First-principles data

* tetragonal NiAuAl₄ in P4/mmm: r2SCAN meta-GGA reflectivity (450 nm) 41 %, reflectivity (550 nm) 36 %, reflectivity (633 nm) 75 %, reflectivity (650 nm) 79 %
* trigonal Ti₂NH in P3m1: r2SCAN meta-GGA reflectivity (450 nm) 53 %, reflectivity (550 nm) 55 %, reflectivity (633 nm) 58 %, reflectivity (650 nm) 58 %
* tetragonal V₂FeRu₃ in P4/mmm: r2SCAN meta-GGA reflectivity (450 nm) 63 %, reflectivity (550 nm) 63 %, reflectivity (633 nm) 59 %, reflectivity (650 nm) 59 %
* tetragonal SrPd₂GaAl in P4/nmm: r2SCAN meta-GGA reflectivity (450 nm) 58 %, reflectivity (550 nm) 70 %, reflectivity (633 nm) 74 %, reflectivity (650 nm) 74 %